Calculated properties

crystal & space group & case & theory & remark & result \\
\hline
terbium manganese boride (Tb$_3$MnB$_7$) & Cmcm, no. 63 & - & r2SCAN meta-GGA & - & DOS at the Fermi level 0.21 per eV per atom \\
rock-salt HfN & Fm-3m & - & r2SCAN meta-GGA & - & orientation-averaged linear CTE (1000 K) 8.4 ppm/K; orientation-averaged linear CTE (1300 K) 8.5 ppm/K \\
C7H6AgF3N2O2 & P-1 & - & r2SCAN+rVV10 & - & elastic modulus c$_{11}$ 29.8 GPa; elastic modulus c$_{12}$ 19.9 GPa; elastic modulus c$_{13}$ 15.7 GPa; elastic modulus c$_{22}$ 33.0 GPa; elastic modulus c$_{23}$ 14.0 GPa; elastic modulus c$_{33}$ 28.6 GPa \\
intermetallic Y$_4$Mg$_3$Au & P4/mmm, no. 123 & - & r2SCAN meta-GGA & - & plasma frequency 3.29 eV; rms Fermi velocity ⟨v_F²⟩^(1/2) 4.03 ×10⁵ m/s; ρ$_{0λ}$ product 19.6 ×10⁻¹⁶ Ω m²; minimum plasma frequency 3.16 eV; max. plasma freq. 3.35 eV; ρλ product along the best axis 19.0 ×10⁻¹⁶ Ω m² \\
sodium silver fluoride (NaAgF$_2$) & P2$_1$/m, no. 11 & +2% uniaxial strain parallel to [100] & r2SCAN meta-GGA & - & cell parameter a 4.775 Å; cell length b 3.248 Å; c lattice constant 6.941 Å; mass per unit volume 5.229 g/cm³; mean NN distance 2.292 Å; shortest bond length from Ag to its first coordination sphere 2.383 Å \\
intermetallic BaSr$_3$Au$_4$Sn$_4$ & C2/m, no. 12 & - & r2SCAN meta-GGA & doubtful: it includes the strain energy of another functional's geometry & BaAuSn–SrAuSn mixing energy (P63/mmc endmembers as reference) 2.482 meV/atom \\
C$_{17}$H$_{13}$F$_3$N$_2$O$_3$S & P-1, no. 2 & - & r2SCAN+rVV10 & - & energy above the ground-state hull 394 meV/atom; atomization energy per atom 4.97 eV atom⁻¹; mass per unit volume 1.52 g/cm³ \\
Ba2ZnOsO6 & Fm-3m & - & r2SCAN meta-GGA & - & G 61.5 GPa; tensile modulus 161 GPa; transverse contraction ratio 0.31; mass per unit volume 7.85 g/cm³; inverse volume compressibility 144 GPa; A$_U$ 0.85 \\